{"formula": "rock-salt MgSe", "sg": "Fm-3m", "xc": "r2SCAN", "unit cell volume [Å³]": 163.9, "number of atoms in the cell": 8, "volume per atom [Å³]": 20.49}
{"formula": "TlRbK2Cl4", "sg": "P2/m", "xc": "r2SCAN", "unit cell volume (Z = 1) [Å³]": 262.5}
{"formula": "RaSnCl6", "sg": "R-3", "xc": "PBEsol", "unit cell volume (hexagonal axes) [Å³]": 631.2, "number of atoms in the cell": 24}
{"formula": "NbAu3", "sg": "P4/nmm", "xc": "r2SCAN+SOC", "unit cell volume (8 atoms) [Å³]": 141.0}
{"formula": "K6AsOBr", "sg": "F-43m", "xc": "vdW-DF-cx", "unit cell volume [Å³]": 1140, "number of formula units Z": 4, "volume per atom [Å³]": 31.67}
{"formula": "B3 BeSe", "xc": "r2SCAN", "unit cell volume [Å³]": 137.6, "number of atoms in the cell": 8, "volume per atom [Å³]": 17.20}
{"formula": "Ta2NiAl3", "sg": "R-3m", "xc": "BEEF-vdW", "unit cell volume (hexagonal axes) [Å³]": 268.1, "number of atoms in the cell": 18, "volume per atom [Å³]": 14.90}
{"formula": "TiRuNi3Co3", "sg": "Amm2", "xc": "r2SCAN", "remark": "doubtful", "unit cell volume [Å³]": 189.8, "number of formula units Z": 2, "volume per atom [Å³]": 11.86}